{"compound": "ZnHgAsBr", "space_group": "R3m", "method": "PET-OMAD-S (machine-learned potential)", "unit cell volume (hexagonal axes) [Å³]": 321.8, "number of atoms in the cell": 12}
{"compound": "KMgP", "space_group": "P4/nmm", "method": "PET-MAD-S 1.6 (machine-learned potential)", "unit cell volume (6 atoms) [Å³]": 149.8, "volume per atom [Å³]": 24.97}
{"compound": "BAl₃P₃As", "space_group": "P3m1", "method": "DFT-PBEsol", "unit cell volume [Å³]": 150.4, "number of atoms in the cell": 8}
{"compound": "MoSTe", "space_group": "Cm", "method": "PBE+D3(BJ)", "unit cell volume (12 atoms) [Å³]": 253.1}
{"compound": "Li2SiN2", "space_group": "I4/mmm", "method": "DFT (r2SCAN)", "unit cell volume [Å³]": 137.2, "number of formula units Z": 2}
{"compound": "Be₅Sc", "space_group": "P6/mmm", "method": "PET-OMAD-S (machine-learned potential)", "unit cell volume [Å³]": 61.51, "number of formula units Z": 1}
{"compound": "Cd₃Se₂Te", "space_group": "P6₃mc", "method": "bond-order (force field)", "unit cell volume (Z = 2) [Å³]": 354.7, "volume per atom [Å³]": 29.56}
{"compound": "B₂PN", "space_group": "P4̄m2", "method": "DFT-PBE", "unit cell volume [Å³]": 35.06, "number of formula units Z": 1}
{"compound": "C₁₀H₆In₂F₄N₄", "space_group": "C2/m", "method": "rVV10", "unit cell volume (Z = 2) [Å³]": 644.2, "volume per atom [Å³]": 12.39}
{"compound": "MoGeSiP6", "space_group": "P1", "method": "r2SCAN+rVV10", "unit cell volume [Å³]": 153.9, "number of formula units Z": 1, "volume per atom [Å³]": 17.10}
{"compound": "SrInAlTe₄", "space_group": "P4/nbm", "method": "hybrid DFT (HSE06)", "unit cell volume [Å³]": 496.8, "number of atoms in the cell": 14}
{"compound": "PbBeZn2Se4", "space_group": "P3m1", "method": "DFT (r2SCAN)", "unit cell volume (Z = 1) [Å³]": 195.2}
{"compound": "ThCr2Si2-type LaCo₂P₂", "method": "DFT (r2SCAN)", "unit cell volume (Z = 2) [Å³]": 159.5}
{"compound": "Ga₂SeSTe", "space_group": "Cc", "method": "PET-MAD-S 1.6 (machine-learned potential)", "unit cell volume [Å³]": 548.3, "number of formula units Z": 4}
{"compound": "scandium aluminate", "space_group": "C2/m", "method": "AM05", "unit cell volume [Å³]": 224.7, "number of formula units Z": 4}
{"compound": "CoCu₂Al₄", "space_group": "R3̄m", "method": "EAM (force field)", "remark": "doubtful: it relaxed to a cell whose proportions differ from the given one's by over 8%", "unit cell volume (hexagonal axes) [Å³]": 305.0, "number of formula units Z": 3}
{"compound": "In2AlPAs2", "space_group": "Imm2", "method": "DFT-PBEsol", "unit cell volume (Z = 2) [Å³]": 303.7, "volume per atom [Å³]": 25.31}
{"compound": "TiFeIrGa", "space_group": "F-43m", "method": "DFT (r2SCAN)", "unit cell volume (Z = 4) [Å³]": 212.6}
{"compound": "Ca₂Cu₄Ga₃Si", "space_group": "P4̄m2", "method": "DFT (r2SCAN)", "unit cell volume [Å³]": 170.4, "number of atoms in the cell": 10}
{"compound": "magnesium sulfide", "space_group": "R3m", "method": "DFT (r2SCAN)", "unit cell volume (hexagonal axes) [Å³]": 816.8, "number of atoms in the cell": 36}
{"compound": "Be₂Zn₂STe₃", "space_group": "R3m", "method": "hybrid DFT (HSE06)", "unit cell volume (hexagonal axes) [Å³]": 559.5, "number of atoms in the cell": 24, "volume per atom [Å³]": 23.31}
{"compound": "Bi₈Te₉", "space_group": "R3̄m", "method": "PBE+D4", "unit cell volume (hexagonal axes, Z = 3) [Å³]": 1742}
{"compound": "Al₃BN₄", "space_group": "P4̄3m", "method": "PBE+D3(BJ)", "unit cell volume (Z = 1) [Å³]": 73.96}
{"compound": "Rb2CaZrSe4", "space_group": "P2/m", "method": "r2SCAN+rVV10", "unit cell volume (Z = 1) [Å³]": 232.6, "volume per atom [Å³]": 29.07}
{"compound": "PbSn3Se4", "space_group": "Cmmm", "method": "PET-OMat-S (machine-learned potential)", "unit cell volume [Å³]": 453.7, "number of atoms in the cell": 16}
{"compound": "TiTa₂S₆", "space_group": "P3̄1m", "method": "vdW-DF-cx", "unit cell volume [Å³]": 168.0, "number of atoms in the cell": 9}
{"compound": "MgBe₅P₄", "space_group": "P2/m", "method": "DFT (r2SCAN)", "unit cell volume (20 atoms) [Å³]": 275.4, "volume per atom [Å³]": 13.77}
{"compound": "WC-type niobium nitride", "method": "DFT (r2SCAN)", "unit cell volume [Å³]": 21.72, "number of atoms in the cell": 2}
{"compound": "ordered Hf₀.₇₅Ti₀.₂₅C", "space_group": "Pm3̄m", "method": "DFT (r2SCAN)", "unit cell volume (8 atoms) [Å³]": 95.76}
{"compound": "CdGa₄P₄Te", "space_group": "R3m", "method": "optB88-vdW", "unit cell volume (hexagonal axes) [Å³]": 708.3, "number of atoms in the cell": 30, "volume per atom [Å³]": 23.61}
{"compound": "Hf₃Ru₂", "space_group": "P4/mmm", "method": "DFT (r2SCAN)", "unit cell volume (10 atoms) [Å³]": 178.8}
{"compound": "Zn2Cd4SeTe5", "space_group": "P3m1", "method": "DFT-PBEsol", "unit cell volume [Å³]": 371.7, "number of atoms in the cell": 12, "volume per atom [Å³]": 30.98}